Compound	Space group	Case	Theory	Remark	Result
Mg6NbV2Pb3	#12	-	GGA-PBEsol	-	volume 20 A^3/atom
Al2W2O7	#12	under 5 GPa	GGA-PBEsol	-	volume 10 A^3/atom
Hf3SiO8	Immm	-	HSE	-	calculated band gap 4.3 eV
C10H10O2S2	#15	-	r2SCAN+rVV10	-	E_hull 240 meV/atom; atomization energy per atom 4.79 eV atom⁻¹; ρ 1.55 g cm⁻³
AgGa3As2Se2	#115	mobile electrons	HSE06 + SOC	-	thermoelectric power (TEP) at 900 K with doping of 1e+18 per cubic centimetre -338 uV/K; thermoelectric power (TEP) at 900 K with doping of 1e+19 per cubic centimetre -165 uV/K; thermoelectric power (TEP) at 900 K with doping of 1e+20 per cubic centimetre -94 uV/K
Ca3Si2As4	#14	-	r²SCAN	-	single-crystal elastic constant C46 6.9 GPa
W2Mn2Fe2GaAl	#115	-	r²SCAN	-	average spin moment per Mn atom including induced moments 1.79 Bohr magnetons; average spin moment per Fe atom including induced moments 1.93 Bohr magnetons
Rb3Np2ZrS6	#12	-	r2SCAN+rVV10	-	orbital-resolved DOS at EF for Np 6d (eV⁻¹ per Np atom) 0.31; orbital-resolved DOS at EF for Np 5f (eV⁻¹ per Np atom) 0.36; orbital-resolved DOS at EF for Zr 4d (eV⁻¹ per Zr atom) 1.63; orbital-resolved DOS at EF for S 3p (eV⁻¹ per S atom) 0.059
LaCu4Zn	#216	-	r²SCAN	-	reflectivity at 450 nm 55 %; reflectivity at 550 nm 62 %; reflectivity at 633 nm 61 %; reflectivity at 650 nm 61 %
Zn2TeSe	#122	native selenium interstitial (Se_i)	r2SCAN+rVV10 with HSE06 band edges	further charges may be stable	zero-phonon line energy E_ZPL for capture of an electron by the defect with charge +2 2.11 eV; relaxation energy for electron capture in charge state +2 0.62 eV; peak photon energy emitted if electron capture by the +2 charge state is radiative 1.49 eV; emission FWHM at 300 K for electron capture in charge state +2 0.43 eV
Ti2Cr	I4/mmm	-1.5% biaxial strain in the (001) plane	SCAN	-	volume 15 A^3/atom
K3Sc(PO4)2	#147	-	r²SCAN	-	elastic shear modulus 33.9 GPa; Young's modulus E 86.8 GPa; Poisson's ratio 0.28; ρ 2.99 g cm⁻³; inverse volume compressibility 59.5 GPa; universal anisotropy factor AU 1.4
SrLa2F8	#8	-	r²SCAN	-	bandgap pressure coefficient αP 25.8 meV/GPa; calculated change in band gap per unit volumetric strain -1.54 eV; calculated derivative of the smallest direct gap with respect to ln V -1.39 eV; inverse volume compressibility 59.6 GPa
SrCa5O6	C2/m	electrons	HSE06 + SOC	-	thermoelectric power (TEP) at 900 K with doping of 1e+18 per cubic centimetre -666 uV/K; thermoelectric power (TEP) at 900 K with doping of 1e+19 per cubic centimetre -468 uV/K; thermoelectric power (TEP) at 900 K with doping of 1e+20 per cubic centimetre -273 uV/K; thermoelectric power (TEP) at 900 K with doping of 1e+21 per cubic centimetre -102 uV/K
CaZn(SO4)2	C2/m	electrons	HSE06 + SOC	-	peak relaxation-time-normalized power factor at 300 K 3.0 ×10¹⁰ W/(m K² s); peak relaxation-time-normalized power factor at 600 K 8.3 ×10¹⁰ W/(m K² s); peak relaxation-time-normalized power factor at 900 K 15 ×10¹⁰ W/(m K² s)
V3Se4	#176	-	PBEsol+DMFT	-	calculated band gap 0.0 eV
HgFeCl2	#12	-	r2SCAN+U+rVV10	-	me* 2.10 m₀
Au3Ag7In2	#156	neutral native gold interstitial (Au_i), 48-atom host supercell	MS1	-	density of states within about 0.4 eV of the Fermi energy 0.298 states/eV per atom
Sm2HfN3	C2/m	-	r²SCAN	-	heat of formation -1.8 eV atom⁻¹
Na2Cl3F6	#15	-	r²SCAN	-	valence band edge splitting ΔEv between spin channels 0.05 eV; conduction band edge splitting ΔEc between spin channels 3.12 eV
MoS2(0001) [P63/mmc] deposited on CdSnP2(110) [I-42d]	-	-	r2SCAN+rVV10 with HSE06 band edges	-	valence band step from CdSnP2 to MoS2 -0.0787 eV; conduction band step from CdSnP2 to MoS2 0.169 eV
gadolinia (Gd2O3)	#206	oxygen-site hydrogen (H_O), 1 in every 24 substituted	r²SCAN	-	substitution energy E_sub 5.8 eV
ScPd12Bi3	#123	-	r²SCAN	-	occupation n_3d per Sc atom 1.6; occupied Sc 3d band center relative to the Fermi level -2.91 eV; occupation n_4d per Pd atom 9.3; occupied Pd 4d band center relative to the Fermi level -2.98 eV; occupation n_6s per Bi atom 1.7; occupied Bi 6s band center relative to the Fermi level -11.52 eV
Y2RhIn	P4/mmm	-	r²SCAN	-	ε2^inter(0.5 eV) 42; ε2^inter(0.75 eV) 32; ε2^inter(1 eV) 36; ε2^inter(1.25 eV) 24; ε2^inter(1.5 eV) 16; ε2^inter(2 eV) 13
amorphous Ge50Sn12Te38	-	-	r2SCAN+rVV10	a learned potential made the glass; this method failed its lab check; its conductivities tend to be low	vibrational thermal conductivity at 100 K in the Allen–Feldman model 0.167 W m⁻¹ K⁻¹; vibrational thermal conductivity at 150 K in the Allen–Feldman model 0.176 W m⁻¹ K⁻¹; vibrational thermal conductivity at 200 K in the Allen–Feldman model 0.180 W m⁻¹ K⁻¹; vibrational thermal conductivity at 250 K in the Allen–Feldman model 0.182 W m⁻¹ K⁻¹; vibrational thermal conductivity at 400 K in the Allen–Feldman model 0.184 W m⁻¹ K⁻¹; vibrational thermal conductivity at 500 K in the Allen–Feldman model 0.185 W m⁻¹ K⁻¹
Cu6Sn5(100) [C2/c] on an Ag(110) [Fm-3m] substrate	-	-	r2SCAN+rVV10	-	W_sep 1.86 J m-2; shortest film–substrate distance 2.62 Å; work function difference (Cu6Sn5 minus Ag) 0.27 eV
CuNbSe2	P21/m	-	r²SCAN	-	reflectivity at 450 nm 40 %; reflectivity at 550 nm 35 %; reflectivity at 633 nm 34 %; reflectivity at 650 nm 34 %
C8H16MnN8O6	#14	-	r2SCAN+rVV10	-	electron density-of-states effective mass 5.1 m₀; effective density of states for electrons at T = 300 K 2.9e+20 cm^-3; energy of the next same-spin conduction band above the lowest conduction band 0.00 eV; energy of the opposite-spin conduction band minimum above the CBM 0.00 eV; density of states effective mass of holes 14 m₀; valence band effective density of states Nv at 300 K 1.3e+21 cm^-3
BiInAl2S6	#15	-	r²SCAN	-	average energy of the polar longitudinal-optic modes 33 meV
Li2MgI4	Cmmm	-	optB88-vdW	-	calculated band gap 3.3 eV
CaTi2Pt2	#139	lattice fixed to that of CaZr2Pt2	HSE	-	calculated band gap 0.0 eV
La2NiAu3Ga4	#115	-	r²SCAN	-	NN Au–Ga separation 2.52 Å; NN Ni–Ga separation 2.52 Å; NN La–Au separation 3.34 Å